La6Ge3I5 (space group C2/m) by r2SCAN+rVV10 -> elastic constant C$_{44}$ 23.3 GPa, elastic constant C$_{55}$ 10.9 GPa, elastic constant C$_{66}$ 17.1 GPa, elastic constant C$_{15}$ 3.8 GPa, elastic constant C$_{25}$ -4.2 GPa, elastic constant C$_{35}$ -3.5 GPa
BaMnF$_{6}$ (space group R$\bar{3}$m) by r2SCAN+U -> elastic constant C$_{11}$ 101 GPa, elastic constant C$_{12}$ 42.1 GPa, elastic constant C$_{13}$ 30.2 GPa, elastic constant C$_{33}$ 130 GPa, elastic constant C$_{44}$ 18.6 GPa, elastic constant C$_{14}$ -0.1 GPa
SrCrSn(PO$_{4}$)$_{3}$ (space group R$\bar{3}$) by r2SCAN+U -> elastic constant C$_{11}$ 104 GPa, elastic constant C$_{12}$ -0.7 GPa, elastic constant C$_{13}$ 52.6 GPa, elastic constant C$_{33}$ 200 GPa, elastic constant C$_{44}$ 70.3 GPa, elastic constant C$_{14}$ -8.6 GPa
Y$_{2}$CoGa (space group Amm2) by r2SCAN -> elastic constant C$_{11}$ 102 GPa, elastic constant C$_{12}$ 56.2 GPa, elastic constant C$_{13}$ 43.1 GPa, elastic constant C$_{22}$ 82.6 GPa, elastic constant C$_{23}$ 48.0 GPa, elastic constant C$_{33}$ 87.5 GPa
La$_{3}$CuAl (space group C2/m) by r2SCAN -> elastic constant C$_{44}$ 13.5 GPa, elastic constant C$_{55}$ 16.9 GPa, elastic constant C$_{66}$ 25.0 GPa, elastic constant C$_{15}$ 2.6 GPa, elastic constant C$_{25}$ -3.3 GPa, elastic constant C$_{35}$ -2.7 GPa
Li$_{3}$Gd(BO$_{3}$)$_{2}$ (space group P2$_{1}$/c) by r2SCAN -> elastic constant C$_{46}$ -0.3 GPa
AgSn2GeAs4 (space group I-42m) by r2SCAN+rVV10 -> elastic constant C$_{11}$ 73.0 GPa, elastic constant C$_{12}$ 49.0 GPa, elastic constant C$_{13}$ 50.8 GPa, elastic constant C$_{33}$ 58.0 GPa, elastic constant C$_{44}$ 10.5 GPa, elastic constant C$_{66}$ 3.7 GPa
La$_{2}$CuIn (space group P4/mmm) by r2SCAN -> elastic constant C$_{11}$ 69.8 GPa, elastic constant C$_{12}$ 38.7 GPa, elastic constant C$_{13}$ 45.3 GPa, elastic constant C$_{33}$ 66.9 GPa, elastic constant C$_{44}$ 27.2 GPa, elastic constant C$_{66}$ 26.6 GPa
corundum-type Mg$_{4}$Nb$_{2}$O$_{9}$ by r2SCAN -> elastic constant C$_{11}$ 290 GPa, elastic constant C$_{12}$ 123 GPa, elastic constant C$_{13}$ 84.9 GPa, elastic constant C$_{33}$ 279 GPa, elastic constant C$_{44}$ 70.1 GPa, elastic constant C$_{14}$ 15.4 GPa
Sc4GaGeN (space group Cmcm) by r2SCAN -> elastic constant C$_{44}$ 47.1 GPa, elastic constant C$_{55}$ 93.0 GPa, elastic constant C$_{66}$ 48.1 GPa
Ca$_{4}$Al$_{6}$O$_{12}$(SO$_{4}$) (space group I$\bar{4}$) by r2SCAN -> elastic constant C$_{11}$ 109 GPa, elastic constant C$_{12}$ 57.8 GPa, elastic constant C$_{13}$ 62.8 GPa, elastic constant C$_{33}$ 109 GPa, elastic constant C$_{44}$ 43.1 GPa, elastic constant C$_{66}$ 43.4 GPa
Zn$_{2}$GeAs$_{3}$ (space group Cc) by r2SCAN -> elastic constant C$_{44}$ 12.4 GPa, elastic constant C$_{55}$ 20.1 GPa, elastic constant C$_{66}$ 30.1 GPa, elastic constant C$_{15}$ 7.9 GPa, elastic constant C$_{25}$ -7.3 GPa, elastic constant C$_{35}$ -0.2 GPa